Q: What does PBEsol give for Rb2FeF4 in I4/mmm?
A: The net moment per formula unit is 0.00 μB.